DFT results

Q: What does DFT (PBEsol) give for Na₆SO₅ [P3]?
A: The volume of the conventional unit cell is 167.2 Å³ and the number of atoms in the cell is 12.

Q: What does DFT (PBEsol) give for Ni₃PdCd₂Ga₂ [P4/mmm]?
A: The volume of the conventional unit cell (8 atoms) is 109.4 Å³.

Task: estimate the HSE06 hybrid DFT result for Ti₃Ru₃Ir₂PtSn₃ [Imm2].
Answer: volume of the conventional unit cell (24 atoms) 371.9 Å³

Task: estimate the DFT (PBEsol) result for ZrTiSiGe [Pmmm].
Answer: volume of the conventional unit cell (4 atoms) 66.08 Å³

Task: estimate the MACE-MPA-0 (machine-learned potential) result for FePt₃Ni₂ [Pmmm].
Answer: volume of the conventional unit cell 163.4 Å³, number of formula units Z 2 and volume per atom 13.62 Å³

Task: estimate the DFT (PBE) result for MgHfBi2 [R-3m].
Answer: volume of the conventional unit cell (hexagonal axes, 12 atoms) 336.5 Å³

Q: What does PET-OMat-S (machine-learned potential) give for Cd₃Pb₂Se₃TeS [Cm]?
A: The volume of the conventional unit cell is 684.9 Å³ and the number of formula units Z is 2.

Q: What does r2SCAN meta-GGA give for BaAuSi2P3 [P21/m]?
A: The volume of the conventional unit cell is 330.2 Å³ and the number of formula units Z is 2.

Q: What does r2SCAN meta-GGA give for KLiSO4 [P63]?
A: The volume of the conventional unit cell (Z = 2) is 197.0 Å³.

Q: What does r2SCAN meta-GGA give for NiPtAs [P-62m]?
A: The volume of the conventional unit cell (9 atoms) is 126.5 Å³.

Task: estimate the MACE-MPA-0 (machine-learned potential) result for Sn6S5Se [P-3m1].
Answer: volume of the conventional unit cell (Z = 1) 306.8 Å³ and volume per atom 25.57 Å³

Task: estimate the DFT (PBE) result for TaNbC₂ [P3m1].
Answer: volume of the conventional unit cell 135.0 Å³, number of atoms in the cell 12 and volume per atom 11.25 Å³

Q: What does r2SCAN meta-GGA give for RaMgAcTaO₆ [R3̄m]?
A: The volume of the conventional unit cell (hexagonal axes, 60 atoms) is 817.8 Å³ and the volume per atom is 13.63 Å³.

Q: What does BEEF-vdW give for TaMnNiRh₅ [Pmmm]?
A: The volume of the conventional unit cell is 113.7 Å³ and the number of formula units Z is 1.

Q: What does optB88-vdW give for Hg6SSe2Te3 [P3m1]?
A: The volume of the conventional unit cell is 403.5 Å³, the number of atoms in the cell is 12 and the volume per atom is 33.62 Å³.

Q: What does r²SCAN+rVV10 give for TlPb₂Se₃ [P3̄m1]?
A: The volume of the conventional unit cell is 169.9 Å³ and the number of formula units Z is 1.

Task: estimate the PBE+D3(BJ) result for BiTeCl [P63mc].
Answer: volume of the conventional unit cell 194.3 Å³ and number of formula units Z 2

Task: estimate the DFT (PBEsol) result for Ba₂Ca₂As₂O [I4/mmm].
Answer: volume of the conventional unit cell 366.3 Å³, number of atoms in the cell 14 and volume per atom 26.16 Å³

Task: estimate the r²SCAN+rVV10 result for C₁₉H₇BF₁₀O [P1̄].
Answer: volume of the conventional unit cell (Z = 2) 781.3 Å³

Task: estimate the HSE06 hybrid DFT result for TaCo [Pmma].
Answer: volume of the conventional unit cell (Z = 6) 165.3 Å³

Q: What does PET-OMAD-S (machine-learned potential) give for Zr2GaC [R-3m]?
A: The volume of the conventional unit cell (hexagonal axes) is 197.5 Å³, the number of formula units Z is 3 and the volume per atom is 16.45 Å³.

Q: What does SevenNet-l3i5 (machine-learned potential) give for RbLi₂BiCl₆ [R3̄]?
A: The volume of the conventional unit cell (hexagonal axes, 30 atoms) is 932.4 Å³.

Q: What does DFT (PBEsol) give for fluorite-type AuGa₂?
A: The volume of the conventional unit cell is 225.0 Å³, the number of atoms in the cell is 12 and the volume per atom is 18.75 Å³.

Q: What does DFT (PBE) give for BaAg2SnSe4 [I222]?
A: The volume of the conventional unit cell is 472.3 Å³ and the number of formula units Z is 2.

Task: estimate the SevenNet-l3i5 (machine-learned potential) result for molybdenum [Fddd].
Answer: volume of the conventional unit cell 127.7 Å³ and number of atoms in the cell 8

Q: What does MACE-MPA-0 (machine-learned potential) give for MgBeAsH [P3m1]?
A: The volume of the conventional unit cell is 52.17 Å³ and the number of atoms in the cell is 4.

Task: estimate the DFT-LDA result for 1T-platinum ditelluride.
Answer: volume of the conventional unit cell 70.62 Å³, number of formula units Z 1 and volume per atom 23.54 Å³

Q: What does r2SCAN meta-GGA give for Lu₂O₂(O₂) [C2/m]?
A: The volume of the conventional unit cell is 145.2 Å³ and the number of formula units Z is 2.

Q: What does r2SCAN meta-GGA give for Sc₄Ru₇As₆ [Im3̄m]?
A: The volume of the conventional unit cell (Z = 2) is 531.4 Å³.

Q: What does r2SCAN meta-GGA give for SrPt₂Zn₃ [C2/m]?
A: The volume of the conventional unit cell is 469.2 Å³ and the number of atoms in the cell is 24.

Q: What does r2SCAN meta-GGA give for NaMgPO3 [Cmcm]?
A: The volume of the conventional unit cell is 306.0 Å³ and the number of formula units Z is 4.

Q: What does TM give for D022 niobium trialuminide [I4/mmm]?
A: The volume of the conventional unit cell is 124.8 Å³ and the number of atoms in the cell is 8.